| compound | symmetry | functional | result |
|---|---|---|---|
| Zr$_{2}$Ni$_{2}$Ge | C2/c | DFT-r2SCAN | cell volume V 315.8 Å³; number of atoms in the cell 20; volume per atom 15.79 Å³ |
| Ga5P4As | R3m | DFT (LDA) | cell volume V (hexagonal axes) 605.8 Å³; number of formula units Z 3 |